Simulation summary

AlRu₄Ti₃ (space group Pmmm, #47), recoil-free γ-ray resonance absorption by ruthenium-99 / DFT (r2SCAN) / site-averaged isomer shift δIS (rel. to Ru metal): -0.09 mm/s